Computed values

With HSE06, we obtain for orthorhombic Cs<sub>2</sub>ZnSiS<sub>4</sub> (Fddd) a computed least direct gap of 4.52 eV and a computed band gap with spin-orbit coupling of 4.45 eV.
With r²SCAN+rVV10, we obtain for Y2AgAuS4 (P-6m2) a distance to the next valence band of 0.00 eV.
Calculations on trigonal PbGe<sub>8</sub>Si<sub>3</sub> (P3m1) (+2.25% shear strain between [1-100] and [11-20]) with r2SCAN yield a lowest optical phonon at the zone centre (negative if imaginary) of 33.47 cm⁻¹.
With r²SCAN + spin-orbit coupling, we obtain for tetragonal Cs<sub>3</sub>SiF<sub>7</sub> (P4/mbm) a valence spin splitting of 0.00 meV, a valence spin splitting coefficient α of 0.00 eV Å, a conduction spin splitting of 0.00 meV and a conduction spin splitting coefficient α of 0.00 eV Å.
Calculations on La3MgAlSe7 (P63) (at 300 K) with r²SCAN+rVV10 yield a lattice thermal conductivity (a) of 1.2 W/(m K), a lattice thermal conductivity (b) of 1.2 W/(m K) and a lattice thermal conductivity (c) of 2.0 W/(m K).
Calculations on tetragonal MgZnO<sub>2</sub> (P-4m2) (-4.5% biaxial strain in the (001) plane, other dimensions held) with MS2 yield a computed band gap of 1.92 eV. In the lab, Mg0.5Zn0.5O (alloy) shows a band gap of 4.5 eV (film).
Calculations on monoclinic Na<sub>2</sub>Cd<sub>2</sub>PoO<sub>6</sub> (C2/m) with r2SCAN yield a field gradient Vzz (Na) of -0.56 ×10²¹ V/m², a field gradient's asymmetry (Na) of 0.63, a quadrupole coupling size (Na) of 1.40 MHz, a highest NQR line (Na) of 0.744 MHz, a field gradient Vzz (Cd) of 8.24 ×10²¹ V/m² and a field gradient's asymmetry (Cd) of 0.23.
Calculations on monoclinic Mg<sub>3</sub>Mn<sub>3</sub>(AsO<sub>4</sub>)<sub>4</sub> (P2<sub>1</sub>/c) with r²SCAN+U yield an energy above hull of 39 meV/atom and a density of 3.98 g/cm³.
With GW (G0W0@PBEsol), we obtain for tetragonal Mg<sub>2</sub>Ti<sub>2</sub>Ir<sub>2</sub>InAl (P-4m2) an onset of strong absorption (10 per μm) of 1.685 eV, a reflectance at 589 nm of 56.44 %, a refractive index at 589 nm of 6.137, an extinction coefficient at 589 nm of 2.326, a refractive index at 193 nm of 1.485 and an extinction coefficient at 193 nm of 2.418.
Calculations on monoclinic Rb<sub>3</sub>ZrF<sub>7</sub> (Cm) with r2SCAN yield a volume of 19.9 Å³/atom.
Calculations on F-43m ZnSe(110) on Fm-3m ThO2(110), fit 3 with r²SCAN+rVV10 yield a work of separation of 0.526 J/m², a shortest distance across of 1.91 Å and an interface dipole of 1.75 eV.
With r2SCAN, we obtain for cubic NaGaCr<sub>4</sub>S<sub>8</sub> (F-43m) a nearest neighbours (Ga–S) of 2.34 Å, a nearest neighbours (Cr–S) of 2.35 Å and a nearest neighbours (Na–S) of 2.50 Å.
With r²SCAN+rVV10, we obtain for Ti3S3Se2Te (P3m1) a density of states within about 0.2 eV of the Fermi level of 0.288 states/eV per atom.
Calculations on amorphous Ti57Nb43 oxide with r²SCAN+rVV10 (remark: a learned potential made the glass) yield an electronic dielectric constant of 5.10 and a static dielectric constant of 26.5.
With r²SCAN+rVV10, we obtain for trigonal MnTi<sub>2</sub>S<sub>6</sub> (P-3m1) an elastic constant (C11) of 155 GPa, an elastic constant (C12) of 30.4 GPa, an elastic constant (C13) of 11.3 GPa, an elastic constant (C33) of 38.3 GPa, an elastic constant (C44) of 13.2 GPa and an elastic constant (C14) of -4.0 GPa.
Calculations on tetragonal Mo<sub>2</sub>Rh<sub>9</sub>Zn (P4/mmm) with r2SCAN yield a nearest neighbours (Mo–Rh) of 2.61 Å, a nearest neighbours (Rh–Rh) of 2.68 Å and a nearest neighbours (Rh–Zn) of 2.70 Å.
Calculations on tetragonal GeSiO<sub>4</sub> (I-4) with r2SCAN yield a vibrational free energy (50 K) of 93 meV/atom, a vibrational free energy (100 K) of 91 meV/atom, a vibrational free energy (200 K) of 83 meV/atom, a vibrational free energy (298 K) of 69 meV/atom, a vibrational free energy (600 K) of -4 meV/atom and a vibrational free energy (1000 K) of -152 meV/atom.
With r2SCAN, we obtain for orthorhombic Ti<sub>6</sub>RhIr (Cmmm) a magnetic moment of 0.00 μB/atom.
Calculations on cubic Ca<sub>2</sub>Fe<sub>2</sub>O<sub>7</sub> (Fd-3m) with r²SCAN+U (remark: metallic, and in good metals electrons carry most of the heat) yield a bulk over shear modulus of 1.70, a longitudinal sound speed of 7.87 km/s, a transverse sound speed of 4.52 km/s, a mean sound speed of 5.02 km/s, a Debye temperature of 670 K and a minimum lattice thermal conductivity of 1.9 W/(m K).
Calculations on rhombohedral La<sub>6</sub>TeS<sub>12</sub> (R-3) with PBEsol yield a shear modulus (Hill average) of 14.30 GPa, a Young's modulus (Hill average) of 39.73 GPa, an elastic constant C11 of 86.59 GPa, an elastic constant C12 of 53.86 GPa, an elastic constant C13 of 44.06 GPa and an elastic constant C33 of 83.70 GPa.
Calculations on triclinic C<sub>14</sub>H<sub>13</sub>BrF<sub>4</sub>N<sub>2</sub>O (P-1) with r²SCAN+rVV10 yield an electron mass (at 7° from a) of 4.0 m_e, an electron mass (at 11° from the normal to the ab plane) of 13 m_e and an electron mass (at 10° from b) of 32 m_e.
Calculations on orthorhombic MnPt<sub>2</sub>Al (Cmmm) (+2% biaxial strain in the (010) plane) with PBEsol+DMFT (remark: not the ground state) yield a largest lasting moment of a d shell in the paramagnet of 3.776 μB and a largest instantaneous moment of a d shell of 3.892 μB.
Calculations on Na4AgVCl8 (Cmmm) with r²SCAN+U+rVV10 yield an energy above hull of 8 meV/atom and a density of 2.68 g/cm³.
Calculations on Rb2NbO3F (I4mm) with r2SCAN yield an electron mass (in the ab plane) of 0.32 m_e.
Calculations on hexagonal La2O3 (P-3m1) with optB88-vdW yield a formation energy of -3.70 eV/atom. In experiments on La2O3 (P-3m1), the formation enthalpy is -428.6 kcal/mol, or -3.717 eV/atom (hexagonal, 298 K).
With r²SCAN+rVV10, we obtain for Ca3P2 (C2/m) a highest mode slope of 7.6 cm-1/GPa, a highest mode Gruneisen parameter of 0.94, a least Gruneisen parameter of modes from 50 cm-1 of -0.5 and a bulk modulus of 42 GPa.
Calculations on monoclinic CuMgF<sub>5</sub> (C2/c) with r2SCAN yield a nearest neighbours (Cu–F) of 1.85 Å and a nearest neighbours (Mg–F) of 1.91 Å.
Calculations on C8H8CuN6O4 (P21/c) with r²SCAN+rVV10 yield a shear modulus of 7.5 GPa, a Young's modulus of 19.7 GPa, a Poisson ratio of 0.32, a density of 1.98 g/cm³, a hydrostatic bulk modulus of 17.0 GPa and a universal anisotropy index of 2.6.
Calculations on NiAu4Ag (P4/mmm) (+3% shear strain between [100] and [001]) with PBEsol yield a computed band gap of 0.00 eV.
With r²SCAN+U, we obtain for triclinic ZnCrSiO<sub>5</sub> (P-1) a Curie temperature of 50 K, a mean field temperature of 139 K, a Curie Weiss temperature of 139 K, a magnon bandwidth of 69 meV, a spin wave stiffness of 32 meV Å² and an exchange stiffness of 0.30 pJ/m.
Calculations on hexagonal PrMgPt (P-62m) with r2SCAN yield a percent change of axes for 1 percent of volume (a) of 0.38 and a percent change of axes for 1 percent of volume (c) of 0.25.
With r2SCAN, we obtain for trigonal ZnRu<sub>2</sub>O<sub>6</sub> (P321) an electrons per atom (filled shells, Zn 3d) of 9.9, a band centre from the Fermi level (filled shells, Zn 3d) of -5.38 eV, an electrons per atom (filled shells, Ru 4d) of 5.6, a band centre from the Fermi level (filled shells, Ru 4d) of -4.45 eV, an electrons per atom (filled shells, O 2p) of 4.9 and a band centre from the Fermi level (filled shells, O 2p) of -4.10 eV.